{"formula": "YTiO3", "sg": "Cc", "xc": "r2SCAN+U and HSE06", "elastic stiffness C46 [GPa]": -1.3}
{"formula": "Au3NbTe4", "sg": "P-43m", "case": "Au monovacancy, at the allowed chemical potentials that minimize its formation energy", "xc": "r2SCAN+rVV10 with HSE06 band edges", "formation energy with the Fermi level at midgap [eV]": 0.00}
{"formula": "Mg3Cd4S5Se2", "sg": "R3m", "xc": "DFT (PBEsol)", "conduction-band effective mass [m_e]": 0.17}
{"formula": "CaAu6Zn", "sg": "P4/mmm", "xc": "DFT (r2SCAN)", "density of states at the Fermi energy [per eV per atom]": 0.33}
{"formula": "CsClO4", "sg": "Pnma", "case": "electrons", "xc": "r2SCAN with spin–orbit coupling", "Seebeck coefficient α for a doping density of 1e+18/cm³ at 600 K [μV/K]": -506, "Seebeck coefficient α for a doping density of 1e+19/cm³ at 600 K [μV/K]": -311, "Seebeck coefficient α for a doping density of 1e+20/cm³ at 600 K [μV/K]": -134}
{"formula": "Rh3Bi14", "sg": "Fddd", "xc": "r2SCAN+rVV10", "Rh–Bi nearest-neighbor distance [Å]": 2.83, "minimum Bi–Bi interatomic distance [Å]": 3.15}
{"formula": "Co2NiPt3", "sg": "Cmmm", "xc": "DFT (r2SCAN)", "average net Bader charge per Co atom [e]": 0.60, "average net Bader charge per Ni atom [e]": 0.38, "average net Bader charge per Pt atom [e]": -0.53}
{"formula": "Ti3FeRu5Si3", "sg": "Imm2", "xc": "HISS+SOC", "calculated bandgap [eV]": 1.20}
{"formula": "CuCo5S8", "sg": "F-43m", "xc": "DFT (r2SCAN)", "reflectivity at 450 nm [%]": 41, "reflectivity at 550 nm [%]": 42, "reflectivity at 633 nm [%]": 41, "reflectivity at 650 nm [%]": 40}
{"formula": "LiMnBr4", "sg": "P2/m", "xc": "DFT (r2SCAN)", "Curie point [K]": 113, "magnetic transition temperature from mean-field theory (MFT) [K]": 175, "Curie–Weiss temperature [K]": 175, "bandwidth of spin-wave excitations [meV]": 42}
{"formula": "Zr4N", "sg": "Pm-3m", "xc": "DFT (PBEsol)", "remark": "without LO-TO splitting", "maximum zone-center phonon frequency (no LO-TO splitting) [cm^-1]": 493}
{"formula": "RbCdClBr2", "sg": "P2_1/m", "xc": "DFT (PBEsol)", "ΔEf [eV/atom]": -1.40}
{"formula": "AgBiTe2", "sg": "R-3m", "case": "electrons", "xc": "HSE06 with spin–orbit coupling", "Seebeck coefficient α for a doping density of 1e+18/cm³ at 600 K [μV/K]": 15, "Seebeck coefficient α for a doping density of 1e+19/cm³ at 600 K [μV/K]": -63, "Seebeck coefficient α for a doping density of 1e+20/cm³ at 600 K [μV/K]": -188, "Seebeck coefficient α for a doping density of 1e+21/cm³ at 600 K [μV/K]": -77}
{"formula": "CdSeO3", "sg": "Pnma", "case": "evaluated at temperature T = 600 K", "xc": "DFT (r2SCAN)", "Λ_median of heat-carrying phonons [nm]": 7.2, "median heat-carrier speed [km s⁻¹]": 2.1, "median lifetime of heat-carrying phonons [ps]": 3.3}
{"formula": "Ba2Pt6ZnP", "sg": "R-3m", "xc": "DFT (r2SCAN)", "Ba-5d N(EF) per eV per Ba atom": 0.25, "Pt-5d N(EF) per eV per Pt atom": 0.53, "Zn-3d N(EF) per eV per Zn atom": 0.028, "P-3p N(EF) per eV per P atom": 0.53}
{"formula": "Pd2Ag4Au3", "sg": "C2/m", "xc": "DFT (r2SCAN)", "shear modulus μ [GPa]": 35.8, "tensile modulus [GPa]": 98.7, "Poisson's ratio": 0.38, "density ρ [g cm⁻³]": 13.6, "bulk modulus (K) [GPa]": 136, "universal anisotropy index (5G_V/GR + KV/KR − 6)": 1.2}
{"formula": "α-WC", "xc": "vdW-DF-cx", "single-crystal elastic constant C33 [GPa]": 974, "single-crystal elastic constant C44 [GPa]": 317, "single-crystal elastic constant C66 [GPa]": 241, "measured": "C33 972 GPa (single crystal), C44 328 GPa (single crystal)"}
{"formula": "Rb2ZnSnTe4", "sg": "I-42m", "case": "-1% uniaxial strain along [001]", "xc": "DFT (PBEsol)", "V/N [Å3/atom]": 33.6}
{"formula": "GeSi3C3Sn", "sg": "Cm", "xc": "vdW-DF3-opt1", "calculated bandgap [eV]": 0.00}
{"formula": "Au3NbSeTe3", "sg": "R3m", "xc": "r2SCAN+D3(BJ)", "V/N [Å3/atom]": 29.1}
{"formula": "monoclinic HfZrO4(001) on top of fcc Ni(100)", "xc": "r2SCAN+rVV10", "remark": "an idealized interface; this method failed its lab check", "clamped-ion inverse interface capacitance [m²/F]": -0.3, "excess equivalent oxide thickness Δteq at fixed ionic positions [Å]": -0.1}
{"formula": "Pd2SnGe", "sg": "Pmc21", "xc": "DFT (r2SCAN)", "average Bader volume of Pd [Å³]": 18.2, "average Bader volume of Sn [Å³]": 18.5, "average Bader volume of Ge [Å³]": 16.7}
{"formula": "Ga2Al2AsSb3", "sg": "P3m1", "case": "biaxial ε∥ = -1%, (11-20) plane", "xc": "DFT (PBEsol)", "wavenumber of the lowest-lying optical phonon at the Brillouin zone centre (negative if imaginary) [cm^-1]": 36.76}
{"formula": "La2GeI2", "sg": "R-3m", "case": "N at the Ge position", "xc": "hybrid DFT (HSE06)", "transition level ε(+1/0) measured from the VBM [eV]": 0.68, "donor ionization energy (+1/0) [eV]": 0.02}
{"formula": "RbNbS2", "sg": "P-6m2", "xc": "HSE03", "V/N [Å3/atom]": 20.9}
{"formula": "Nb4MoSi3C8", "sg": "P3m1", "case": "biaxial ε∥ = +1.6%, (0001) plane", "xc": "DFT (r2SCAN)", "strain along the (0001) plane normal [%]": -1.053}
{"formula": "TiCuAl3", "sg": "P3m1", "xc": "PET-MAD-S 1.6 (machine-learned potential)", "Hill-averaged shear modulus GH [GPa]": 60.33, "Hill-averaged Young's modulus [GPa]": 151.7, "single-crystal elastic constant C11 [GPa]": 181.7, "single-crystal elastic constant C12 [GPa]": 72.97, "single-crystal elastic constant C13 [GPa]": 56.98, "single-crystal elastic constant C33 [GPa]": 201.7}
{"formula": "C4H6N4O4", "sg": "P-1", "xc": "r2SCAN+rVV10", "occupation n_2p per C atom": 2.3, "band center ε_2p − E_VBM of occupied C states [eV]": -5.66, "occupation n_1s per H atom": 0.5, "band center ε_1s − E_VBM of occupied H states [eV]": -7.09, "occupation n_2p per O atom": 4.5, "band center ε_2p − E_VBM of occupied O states [eV]": -3.28}
{"formula": "Pt5CuZn6", "sg": "Cmmm", "xc": "DFT (r2SCAN)", "average net Bader charge per Pt atom [e]": -0.74, "average net Bader charge per Cu atom [e]": 0.11, "average net Bader charge per Zn atom [e]": 0.60}
{"formula": "Ba2GaBi5", "sg": "I4mm", "case": "In at the Ga position, on 1 of 4 sublattice sites", "xc": "optB88-vdW", "remark": "doubtful: it includes the strain energy of another functional's geometry", "substitution energy [eV]": -0.24}
{"formula": "La2TaMoN5", "sg": "P21", "xc": "hybrid DFT (HSE06)", "calculated bandgap [eV]": 0.23}
{"formula": "NaAl2WO6", "sg": "C2/c", "xc": "r2SCAN+U", "hull distance [meV/atom]": 75, "density ρ [g cm⁻³]": 5.16}